DFT results

Cu2HfBr6 [R-3, rhombohedral] | r2SCAN+rVV10 | energy above the hull (EAH) 33 meV atom⁻¹ | cohesive energy of the solid 3.65 eV per atom | D_calc 5.51 g/cm^3 | spin-orbit-corrected formation energy per atom -0.992 eV per atom